Calculated properties

Calculations on Na (sodium) [I4/mmm] with PET-OMat-S (machine-learned potential) yield a unit-cell volume of 73.87 Å³, a number of atoms in the cell of 2 and a volume per atom of 36.93 Å³. Calculations on Mg8Pt4Pd2ZnIn [P2/m] with PBEsol yield a unit cell volume of 258.8 Å³ and a number of formula units Z of 1. Calculations on Hf$_2$Ge [I4/mcm] with AM05 yield a unit cell volume of 225.1 Å³ and a number of formula units Z of 4. Calculations on LaAuSb$_2$ [P4/nmm] with r²SCAN yield a unit cell volume of 212.0 Å³ and a number of formula units Z of 2. With SevenNet-l3i5 (machine-learned potential), we obtain for LuHOS [P2$_1$/m] a unit cell volume of 117.5 Å³, a number of formula units Z of 2 and a volume per atom of 14.69 Å³. Calculations on ScCoSi$_3$ [I4mm] with r²SCAN yield a unit cell volume (Z = 2) of 144.9 Å³. Calculations on SrCr$_2$O$_5$ [P2$_1$/m] with r²SCAN yield a cell volume V (Z = 2) of 205.2 Å³. Calculations on Fe$_2$CoNi$_2$ [R$\bar{3}$m] with PBEsol yield a unit cell volume (hexagonal axes) of 160.1 Å³ and a number of formula units Z of 3. With HSE06+D3, we obtain for Li$_2$ZnSnS$_4$ [I$\bar{4}$2m] a volume of the conventional unit cell (Z = 2) of 321.6 Å³ and a volume per atom of 20.10 Å³. With BEEF-vdW, we obtain for YAgAl [P6$_3$/mmc] a unit-cell volume (Z = 2) of 132.0 Å³. Calculations on Pt$_4$Ag [Immm] with r²SCAN yield a volume of the conventional unit cell (10 atoms) of 156.0 Å³. Calculations on Ti$_8$CN$_3$ [C222] with GFN1-xTB (tight binding) yield a unit cell volume (Z = 2) of 297.1 Å³. Calculations on TaGe$_2$ (tantalum digermanide) [P4/nmm] with PET-OMat-S (machine-learned potential) yield a unit cell volume of 103.7 Å³, a number of formula units Z of 2 and a volume per atom of 17.29 Å³. Calculations on YInIr2O7 [Imma] with r²SCAN yield a unit cell volume of 511.5 Å³ and a number of formula units Z of 4. Calculations on WIrNi$_4$ [F$\bar{4}$3m] with MACE-MPA-0 (machine-learned potential) yield a conventional cell volume of 288.5 Å³, a number of formula units Z of 4 and a volume per atom of 12.02 Å³. Calculations on Ca2HfSnO6 [Amm2] with BLYP yield a cell volume of 291.5 Å³ and a number of atoms in the cell of 20.